Calculated properties

## Pb2SnSeTe2 (C2)
r2SCAN results
volume of the unit cell: 389.6 Å³
number of atoms in the cell: 12

## rhombohedral Al$_3$N$_{16}$W$_8$ (R$\bar{3}$m)
r2SCAN results
volume of the unit cell (hexagonal axes, 81 atoms): 773.6 Å³
volume per atom: 9.550 Å³

## Y3MoO6 (R-3)
r2SCAN+U results
volume of the unit cell (hexagonal axes): 853.2 Å³
number of atoms in the cell: 60

## HfNiGe (F-43m)
LDA results
volume of the unit cell (Z = 4): 188.8 Å³
volume per atom: 15.73 Å³

## orthorhombic ordered Mg$_{1.5}$Zn$_{0.5}$Pt (Cmmm)
r2SCAN results
volume of the unit cell (12 atoms): 191.5 Å³

## hexagonal Cu$_4$PdSr (P$\bar{6}$m2)
vdW-DF-cx results
volume of the unit cell: 96.31 Å³
number of formula units Z: 1

## tetragonal BBaGa$_2$Ru$_2$ (P4/mmm)
r2SCAN results
volume of the unit cell: 108.8 Å³
number of formula units Z: 1

## stibnite (Sb2S3) (Pnma)
r2SCAN+rVV10 results
volume of the unit cell (20 atoms): 523.0 Å³

## WFeRh2 (P4/mmm)
r2SCAN results
volume of the unit cell (4 atoms): 54.88 Å³

## tetragonal GeRhSi$_2$Sr (I4mm)
r2SCAN+SOC results
volume of the unit cell: 187.3 Å³
number of atoms in the cell: 10
volume per atom: 18.73 Å³

## monoclinic Co$_2$Fe$_2$HfMnO$_8$ (C2/m)
r2SCAN+U results
volume of the unit cell: 322.0 Å³
number of formula units Z: 2
volume per atom: 11.50 Å³

## orthorhombic BiGeScTe$_4$ (Cccm)
r2SCAN results
volume of the unit cell: 883.9 Å³
number of formula units Z: 4

## monoclinic C$_5$GeSi$_6$ (Cm)
GFN1-xTB (tight binding) results
volume of the unit cell: 312.7 Å³
number of formula units Z: 2

## monoclinic Al$_8$Mo$_2$W (C2/m)
PET-MAD-S 1.6 (machine-learned potential) results
volume of the unit cell (Z = 2): 328.4 Å³
volume per atom: 14.93 Å³

## rhombohedral ClO$_{12}$Sb$_4$Tl$_2$Y (R$\bar{3}$)
r2SCAN+rVV10 results
volume of the unit cell (hexagonal axes): 952.8 Å³
number of formula units Z: 3
volume per atom: 15.88 Å³

## CoSeO3F (P21/c)
PBE+U results
volume of the unit cell (Z = 4): 311.8 Å³
volume per atom: 12.99 Å³

## orthorhombic AsGeSe (Pnna)
r2SCAN+rVV10 results
volume of the unit cell (Z = 8): 616.8 Å³
volume per atom: 25.70 Å³

## orthorhombic CoMgZr (Cmcm)
vdW-DF3-opt1 results
volume of the unit cell (12 atoms): 216.4 Å³

## Na3SmSb2 (Ia-3)
r2SCAN+rVV10 results
volume of the unit cell (Z = 16): 3127 Å³

## monoclinic C$_2$N$_2$O$_6$Se$_2$ (C2/c)
r2SCAN+D3(BJ) results
volume of the unit cell: 664.6 Å³
number of formula units Z: 4

## tetragonal FeSiZr (P4/nmm)
HSE06 results
volume of the unit cell (Z = 2): 91.24 Å³
volume per atom: 15.21 Å³

## Na3AlP2 (Ibam)
PET-OMAD-S+D3(BJ) (machine-learned potential) results
volume of the unit cell (Z = 4): 490.4 Å³
volume per atom: 20.43 Å³

## tetragonal GeSe (I4/mmm)
rev-vdW-DF2 results
volume of the unit cell: 89.69 Å³
number of atoms in the cell: 4

## cubic CsLaNaO$_6$Ru (F$\bar{4}$3m)
PBEsol results
volume of the unit cell (40 atoms): 612.8 Å³

## tetragonal Ag$_3$O$_4$U (I4/mmm)
r2SCAN results
volume of the unit cell: 234.8 Å³
number of formula units Z: 2

## trigonal PtSeTe (P3m1)
PBE+D3(BJ) results
volume of the unit cell (Z = 1): 65.32 Å³

## AgGaSi2P4 (Pc)
r2SCAN+rVV10 results
volume of the unit cell: 310.7 Å³
number of formula units Z: 2

## orthorhombic Ca$_3$P$_2$Pt (Pnma)
r2SCAN results
volume of the unit cell (24 atoms): 545.3 Å³

## trigonal MoN$_4$W$_2$Zr (P3m1)
PBEsol results
volume of the unit cell: 82.97 Å³
number of atoms in the cell: 8

## Sr2RuHfO6 (P4/mmm)
PBE results
volume of the unit cell: 133.6 Å³
number of atoms in the cell: 10

## Cd3Be2O5 (Cmcm)
r2SCAN results
volume of the unit cell: 483.6 Å³
number of atoms in the cell: 40

## orthorhombic Cu$_2$MgS$_4$Si (Pmn2$_1$)
PBEsol results
volume of the unit cell (16 atoms): 292.9 Å³
volume per atom: 18.31 Å³